Compound; Space group; Functional; Cell volume (Z = 2) [Å³]; Volume per atom [Å³]
ScNbV2P2; I4mm; DFT-r2SCAN; 175.7; 14.64